DFT results

- Na₃LiH₄ (space group No. 221): DFT-PBEsol volume of the unit cell 99.70 Å³, number of formula units Z 1